DFT results

Sb3PoBr7 [No. 8]; r2SCAN+rVV10; occupied Br 4p band centre relative to the VBM: -2.53 eV
Cs2NaGaP2 [Ibam]; r2SCAN+rVV10; occupied P 3p band centre relative to the VBM: -1.34 eV
RbPb2Br5 [No. 140]; r2SCAN+rVV10; occupied Br 4p band centre relative to the VBM: -1.36 eV
ZrSe2IBr [No. 2]; r2SCAN+rVV10; occupied Br 4p band centre relative to the VBM: -2.90 eV
Cs2PbBr3Cl [No. 71]; r2SCAN+rVV10; occupied Br 4p band centre relative to the VBM: -1.95 eV; Cl 3p electron count per atom (filled states): 5.6; occupied Cl 3p band centre relative to the VBM: -2.83 eV